Computed values

compound & symmetry & system & method & remark & result \\
\hline
FrGdSe2 & R-3m, #166 & - & r2SCAN+rVV10 shifted to the HSE06 gap & - & calculated offset of the absorption onset above the band gap 0.50 eV; photon energy at which the direct absorption coefficient reaches 10 μm⁻¹ 3.24 eV; α_dir(589 nm) 0.00 per μm; maximum theoretical PV efficiency for a 0.5-micrometer-thick absorber (direct absorption only) 4.3 % \\
Ba4Pt2Au & I-42d, #122 & - & r²SCAN & - & EFG Vzz (Ba) -3.54 ×10²¹ V/m²; barium electric field gradient (EFG) asymmetry parameter 0.19; magnitude of CQ(Ba) 20.2 MHz; maximum barium nuclear quadrupole resonance (NQR) frequency 10.1 MHz \\
MgSb2Te4 & R-3m, #166 & - & r2SCAN+rVV10 & - & E_hull 14 meV per atom; E_coh 2.86 eV/atom; density 5.92 g/cm^3; formation energy E_f calculated with spin–orbit coupling (SOC) -0.362 eV/atom \\
LaPt2Ga & P63/mmc, #194 & - & r²SCAN & - & PDOS(EF) of lanthanum 5d orbitals per eV per atom of La 0.47; PDOS(EF) of lanthanum 4f orbitals per eV per atom of La 0.076; PDOS(EF) of platinum 5d orbitals per eV per atom of Pt 0.16; PDOS(EF) of gallium 4s orbitals per eV per atom of Ga 0.053; PDOS(EF) of gallium 4p orbitals per eV per atom of Ga 0.52 \\
LaNi4Al & P-6m2, #187 & - & r²SCAN & - & ε1 at 633 nm -5.6; imaginary part of the dielectric function at 633 nm 20 \\
LaZnSbO & P4/nmm & - & r²SCAN & - & elastic stiffness C11 150 GPa; elastic stiffness C12 32.6 GPa; elastic stiffness C13 40.7 GPa; elastic stiffness C33 84.4 GPa; elastic stiffness C44 14.9 GPa; elastic stiffness C66 35.7 GPa \\
Ca3Pd4Al4 & I-43m, #217 & - & r²SCAN & - & PDOS(EF) of calcium 3d orbitals per eV per atom of Ca 0.30; PDOS(EF) of palladium 4d orbitals per eV per atom of Pd 0.19; PDOS(EF) of aluminum 3p orbitals per eV per atom of Al 0.73 \\
Ca2MnAl3 & P4332, #212 & - & r²SCAN & - & density 2.84 g/cm^3; E_compound − E_competing phases 41 meV per atom; E_coh 3.31 eV/atom; D(EF) 0.55 per eV per atom \\
Sc2Zr4Ga3C3 & C2/c, #15 & - & r²SCAN & - & minimum Zr–C interatomic distance 2.27 Å; minimum Sc–C interatomic distance 2.34 Å; minimum Zr–Ga interatomic distance 2.91 Å \\
baghdadite (Ca3ZrSi2O9) & - & phosphorus-on-silicon substitution, 4e (0.4, 0.14, 0.81) & r2SCAN with HSE06 band edges & further charges may be stable & ε(1+/0) − Ev 4.90 eV; Ec − ε(1+/0) 1.44 eV; ε(0/1-) − Ev 4.93 eV; Ec − ε(0/1-) 1.41 eV \\
PtSnSbS4Cl3 & P-1, #2 & calcium-on-antimony substitution & r2SCAN+rVV10, against HSE06's band edges & - & donor energy level below the bottom of the conduction band 1.95 eV; energy of the defect's acceptor level (E_VBM = 0) 0.23 eV; depth of the deepest CTL from the closest band edge 0.23 eV \\
BaLiBi & P63/mmc, #194 & [0001]–[1-100] shear strain: +5.4% & QSGW & - & calculated band gap Eg 1.08 eV \\